Calculated properties

formula	space group	system	theory	remark	formation energy with the Fermi level at midgap [eV]
zirconium phosphate tungstate (Zr2WO4(PO4)2)	Pbcn, No. 60	interstitial H (H_{i}), under the most favorable growth conditions for the defect	r²SCAN with HSE06 band edges	-	0.41
K3B6O10Br	R3m, No. 160	native Br interstitial (Br_{i}), under the most favorable growth conditions for the defect	r²SCAN with HSE06 band edges	-	2.72
ZnAu2F8	P21/c, No. 14	Li atom occupying a Zn lattice site (Li_{Zn}), under the most favorable growth conditions for the defect	r²SCAN with HSE06 band edges	further charges may be stable	0.41
Y3GaS6	Cmc21, No. 36	Ga-on-S antisite defect (Ga_{S}), Wyckoff position 4a at (0, 0.46, 0.77), chemical potentials most favourable to the defect	r²SCAN with HSE06 band edges	further charges may be stable	3.55
Mg2ZnSe2S	Cmc21	N on S's site, in the growth that favours it most	r²SCAN with HSE06 band edges	further charges may be stable	1.54
LaZnPO	P4/nmm, No. 129	Al atom occupying a Zn lattice site (Al_{Zn}), under the most favorable growth conditions for the defect	r²SCAN with HSE06 band edges	further charges may be stable	0.76
CaTe2O5	P21/c, No. 14	interstitial H (H_{i}), under the most favorable growth conditions for the defect	r²SCAN with HSE06 band edges	-	0.65
GeAsSe	C2/m, No. 12	Ge vacancy (V_{Ge}), under the most favorable growth conditions for the defect	r²SCAN+rVV10 with HSE06 band edges	-	1.73
gallium monoarsenide (GaAs)	-	K atom occupying a Ga lattice site (K_{Ga}), under the most favorable growth conditions for the defect	r²SCAN with HSE06 band edges	further charges may be stable	3.69
CuGa3As2Se2	P-4m2	Se vacancy, in the growth that favours it most	r²SCAN with HSE06 band edges	-	2.47
AgBi3O2(PO4)2	P1	interstitial Ag, in equilibrium with the phases into which the crystal would decompose	r²SCAN with HSE06 band edges	-	2.03
In2Se3	Imm2	interstitial In, in the growth that favours it most	r²SCAN+rVV10 with HSE06 band edges	further charges may be stable	1.01
sulvanite copper niobium sulfide	P-43m, No. 215	Ti atom occupying a Nb lattice site (Ti_{Nb}), under the most favorable growth conditions for the defect	r²SCAN with HSE06 band edges	-	-0.30
chalcopyrite cadmium tin diphosphide	-	Li atom occupying a Cd lattice site (Li_{Cd}), under the most favorable growth conditions for the defect	r²SCAN+rVV10 with HSE06 band edges	-	0.53
orthorhombic lithium aluminum hexafluoride	-	Be atom occupying an Al lattice site (Be_{Al}), under the most favorable growth conditions for the defect	r²SCAN with HSE06 band edges	further charges may be stable	-0.56
CuInW2O8	C2/c, No. 15	In-on-Cu antisite defect (In_{Cu}), under the most favorable growth conditions for the defect	r²SCAN with HSE06 band edges	further charges may be stable	1.01
CuScHfSe4	Imma, No. 74	Cu vacancy (V_{Cu}), under the most favorable growth conditions for the defect	r²SCAN with HSE06 band edges	-	0.15
Cd2BeO3	Cmc21, No. 36	native O interstitial (O_{i}), under the most favorable growth conditions for the defect	r²SCAN with HSE06 band edges	-	2.63
Ba2CaBi2	Cmc21	interstitial Ca, in the growth that favours it most	r²SCAN+rVV10 with HSE06 band edges	further charges may be stable	0.00
AgMnO4	P21/c	interstitial H, in equilibrium with the phases into which the crystal would decompose	r²SCAN with HSE06 band edges	further charges may be stable	0.66
ordered Ga0.875Al0.125As	F-43m, No. 216	Si atom occupying an Al lattice site (Si_{Al}), under the most favorable growth conditions for the defect	r²SCAN with HSE06 band edges	further charges may be stable	0.33
Ge7Si25	P1	Ge vacancy, site 1a at 1.0 0.99 0.25, in the growth that favours it most	r²SCAN with HSE06 band edges	further charges may be stable	3.69
chalcopyrite GaSb0.5As0.5	-	Si atom occupying a Ga lattice site (Si_{Ga}), under the most favorable growth conditions for the defect	r²SCAN+rVV10 with HSE06 band edges	-	0.72
Ag4P2S7	C2/c, No. 15	F atom occupying a S lattice site (F_{S}), 8f site at (0.0, 0.37, 0.6), most favorable growth conditions for the defect	r²SCAN with HSE06 band edges	-	1.31